compound; symmetry; method; result
Ce1 Rh1 Te1; F-43m; r²SCAN; "unit cell volume 296.5 Å³; number of atoms in the cell 12; volume per atom 24.71 Å³"
ZrW2O8; P-3m1; PET-OMat-S+D3(BJ) (machine-learned potential); "volume of the unit cell 189.1 Å³; number of atoms in the cell 11"
Pd1 Sc4 Zr1; P4/mmm; r²SCAN; "volume of the unit cell (Z = 1) 132.9 Å³; volume per atom 22.15 Å³"
Al1 C1 Nb1 O1; P3m1; MACE-MPA-0 (machine-learned potential); "cell volume V 50.40 Å³; number of atoms in the cell 4"